Computed values

When ReNbZr2S8 [#44] (under uniaxial strain of -1.5% in the [001] direction) is calculated with r2SCAN+D3(BJ), the largest Nb–ligand distance in the first coordination shell is 2.499 Å and the strain averaged over the two transverse directions is 0.408 %.